Calculated properties

crystal & symmetry & system & functional & result \\
\hline
Pt2Co5Cu & Cmmm & - & PBEsol+SOC & density of states within about 0.2 eV of the Fermi level 1.206 states/eV per atom; largest spin moment on one atom 1.656 μB; largest orbital moment on one atom, in size 0.084 μB \\
Ta2InAl & I-4m2 & on the lattice of Zr2InAl & rev-vdW-DF2 & density of states within about 0.2 eV of the Fermi level 0.831 states/eV per atom; mean Fermi velocity 3.544 10⁵ m/s \\